Compound	Symmetry	System	Method	Remark	Result
Sr5Si2P6	Pbam	at 600 K	r2SCAN+rVV10	-	a-axis lattice thermal conductivity of a single 100 nm grain 0.99 W/(m·K); b-axis κ_ph within one 100 nm crystallite 0.92 W/(m·K); κ_L along c in a single 100 nm grain 2.4 W/(m·K)
NiAl(110)/monolayer SnSe2 contact	-	-	r2SCAN+rVV10	the sheet didn't stay whole	unrelaxed work of separation W_sep 4.20 J/m^2; interfacial spacing 1.95 angstrom; contact work function 4.89 eV; E_vac(with sheet) − E_vac(without sheet) 0.607 eV
SrNbVO6	P212121	-	r2SCAN+rVV10	-	formation energy -3.02 eV atom⁻¹
U2PtAl3	P63/mmc	-	r2SCAN	-	absorptive part of the interband relative permittivity at 3 eV 15; absorptive part of the interband relative permittivity at 5 eV 9.8
C10H13BiI2O2	C2/c	-	r2SCAN+rVV10	-	hull distance 194 meV per atom; crystal binding energy relative to isolated atoms 4.42 eV atom⁻¹; volumetric mass density 3.01 g cm⁻³; formation energy with SOC -0.178 eV atom⁻¹
MgRuGa	Pmmm	99Ru Mössbauer resonance	r2SCAN	-	isomer shift (IS) at the Ru site relative to Ru metal -0.34 mm/s; Ru quadrupole coupling constant 0.80 mm/s; principal EFG component V_zz at the Ru site 10.3 ×10²¹ V/m²; η_Q(Ru) 0.80
Ba5Ru2O10	P63/mmc	-	r2SCAN	-	calculated energy band gap 1.28 eV
β-Ga2O3	C2/m	In at the Ga position neighboring Li at the Ga position (In_Ga–Li_Ga)	HSE06	the host may rearrange around In_Ga–Li_Ga(+2); shallow levels aren't counted	highest stable charge state 2 e
TiNb3N4	Pm-3m	(310) surface	r2SCAN	perhaps lowered by a distortion	E_surf 1.66 J/m^2
Cu2TiTe3	C2/m	Cu vacancy (V_Cu), site 4i at 0.29 0 0.57	r2SCAN with HSE06 band edges	-	(0/-1) acceptor level above the valence band 0.01 eV; (0/-1) acceptor level below the conduction band 0.38 eV
Ba6Te3SeS2	C2/m	at 600 K	r2SCAN+rVV10	-	a-axis lattice thermal conductivity of a single 100 nm grain 1.3 W/(m·K); b-axis κ_ph within one 100 nm crystallite 1.2 W/(m·K); κ_L along c in a single 100 nm grain 1.4 W/(m·K)
Rb4CeTb3S8	R-3m	-	r2SCAN+rVV10	-	hull distance 4 meV per atom; volumetric mass density 4.55 g cm⁻³; net moment μ_net not counting the terbium 4f electrons 1 μB per formula unit